Simulation summary

[HSE] O8P2ScSr in #12: max abs(m) in O atomic spheres = 0.26 Bohr magnetons
[HSE] Na3MgMn2O6 in P1: max abs(m) in Mn atomic spheres = 3.36 Bohr magnetons
[HSE] B2CoGeO6 in #148: max abs(m) in Co atomic spheres = 2.67 Bohr magnetons
[HSE] Cl8CrNa6 in #139: max abs(m) in Cr atomic spheres = 3.50 Bohr magnetons